- monoclinic InGa2AlP4 [Pm]: PBE volume of the unit cell 177.6 Å³, number of formula units Z 1
- orthorhombic AuAlSe2 [Pccm]: PET-OMat-S+D3(BJ) (machine-learned potential) unit-cell volume 198.1 Å³, number of atoms in the cell 8
- monoclinic BiCuO2 [P21/m]: PBEsol cell volume V (Z = 2) 127.0 Å³
- monoclinic Ca2PdAs2 [C2/m]: r²SCAN volume of the unit cell 447.0 Å³, number of formula units Z 4